r2SCAN+rVV10 predicts that PaPuSe4 [#123] has an electric field gradient Vzz at Se of -4.39 ×10²¹ V/m² and a (Vxx − Vyy)/Vzz at the Se site of 0.71.
DFT (r2SCAN) gives Y12Ni5Bi [#71] an electric field gradient Vzz at Bi of 12.7 ×10²¹ V/m², a (Vxx − Vyy)/Vzz at the Bi site of 0.65, an absolute value of the nuclear quadrupole coupling constant of bismuth of 130 MHz and a highest Bi NQR frequency of 20.9 MHz.
r2SCAN+rVV10 predicts that WMoTe2Se2 [#187] has an electric field gradient Vzz at Te of -15.2 ×10²¹ V/m², a (Vxx − Vyy)/Vzz at the Te site of 0.00, an electric field gradient Vzz at Se of -11.1 ×10²¹ V/m² and a (Vxx − Vyy)/Vzz at the Se site of 0.00.
r2SCAN+rVV10 predicts that Rb2YGaBr6 [P21/c] has an electric field gradient Vzz at Ga of 0.73 ×10²¹ V/m², a (Vxx − Vyy)/Vzz at the Ga site of 0.32, an absolute value of the nuclear quadrupole coupling constant of gallium of 3.02 MHz and a highest Ga NQR frequency of 1.54 MHz.
DFT (r2SCAN) predicts that TlAsOF4 [P21/c] has an electric field gradient Vzz at O of -13.2 ×10²¹ V/m², a (Vxx − Vyy)/Vzz at the O site of 0.87, an absolute value of the nuclear quadrupole coupling constant of oxygen of 8.18 MHz and a highest O NQR frequency of 2.21 MHz.
DFT (r2SCAN) gives ScMgFe4 [#216] an electric field gradient Vzz at Sc of 0.00 ×10²¹ V/m², an electric field gradient Vzz at Mg of 0.00 ×10²¹ V/m², an electric field gradient Vzz at Fe of -8.03 ×10²¹ V/m² and a (Vxx − Vyy)/Vzz at the Fe site of 0.00.
DFT (r2SCAN) predicts that Nb3Se3S [#176] has an electric field gradient Vzz at S of 1.78 ×10²¹ V/m², a (Vxx − Vyy)/Vzz at the S site of 0.00, an absolute value of the nuclear quadrupole coupling constant of sulfur of 2.98 MHz and a highest S NQR frequency of 1.49 MHz.
DFT (r2SCAN) gives EuAg2Al3 [#191] an electric field gradient Vzz at Eu of 6.94 ×10²¹ V/m², a (Vxx − Vyy)/Vzz at the Eu site of 0.00, an absolute value of the nuclear quadrupole coupling constant of europium of 151 MHz, a highest Eu NQR frequency of 45.4 MHz, an electric field gradient Vzz at Ag of -4.51 ×10²¹ V/m² and a (Vxx − Vyy)/Vzz at the Ag site of 0.00.
DFT (r2SCAN) gives ZrRu3B [#221] an electric field gradient Vzz at Zr of 0.00 ×10²¹ V/m², an electric field gradient Vzz at Ru of -9.37 ×10²¹ V/m², a (Vxx − Vyy)/Vzz at the Ru site of 0.00, an absolute value of the nuclear quadrupole coupling constant of ruthenium of 104 MHz, a highest Ru NQR frequency of 31.3 MHz and an electric field gradient Vzz at B of 0.00 ×10²¹ V/m².
r2SCAN+rVV10 gives Ca3AgBi3 [#12] an electric field gradient Vzz at Ag of 7.64 ×10²¹ V/m² and a (Vxx − Vyy)/Vzz at the Ag site of 0.53.
DFT (r2SCAN) gives Ca6Co(CN2)2N3 [#18] an electric field gradient Vzz at Co of -1.60 ×10²¹ V/m², a (Vxx − Vyy)/Vzz at the Co site of 0.79, an absolute value of the nuclear quadrupole coupling constant of cobalt of 16.2 MHz, a highest Co NQR frequency of 3.24 MHz, an electric field gradient Vzz at C of -3.87 ×10²¹ V/m² and a (Vxx − Vyy)/Vzz at the C site of 0.07.
DFT (r2SCAN) gives NiRuSn4 [#140] an electric field gradient Vzz at Ni of -1.55 ×10²¹ V/m², a (Vxx − Vyy)/Vzz at the Ni site of 0.00, an absolute value of the nuclear quadrupole coupling constant of nickel of 6.05 MHz, a highest Ni NQR frequency of 3.03 MHz, an electric field gradient Vzz at Ru of 2.83 ×10²¹ V/m² and a (Vxx − Vyy)/Vzz at the Ru site of 0.00.